Calculated properties

LiMo$_6$Cl$_{13}$ (space group P-1) by r2SCAN+U shifted to the HSE06 gap → refractive index in the long-wavelength limit 2.24, clamped-ion dielectric permittivity ε(∞) 5.04, real refractive index (589 nm) 2.40, optical birefringence (λ → ∞) 0.026, refractive-index anisotropy at 589 nm 0.035, Abbe number V$_d$ 10
C10H10LiNO3 (space group C2) by r2SCAN+rVV10 shifted to the HSE06 gap → refractive index in the long-wavelength limit 1.80, clamped-ion dielectric permittivity ε(∞) 3.24, real refractive index (589 nm) 1.89, optical birefringence (λ → ∞) 0.288, refractive-index anisotropy at 589 nm 0.313, Abbe number V$_d$ 8.3
C8H17B10NO (space group P21) by r2SCAN+rVV10 shifted to the HSE06 gap → refractive index in the long-wavelength limit 1.73, clamped-ion dielectric permittivity ε(∞) 3.00, real refractive index (589 nm) 1.76, optical birefringence (λ → ∞) 0.106, refractive-index anisotropy at 589 nm 0.116, Abbe number V$_d$ 41
RbCuH$_2$ (space group Fddd) by r2SCAN shifted to the HSE06 gap → refractive index in the long-wavelength limit 1.96, clamped-ion dielectric permittivity ε(∞) 3.84, real refractive index (589 nm) 2.11, optical birefringence (λ → ∞) 0.292, refractive-index anisotropy at 589 nm 0.476, E$_{onset}$ (direct absorption, α = 1/μm) 2.53 eV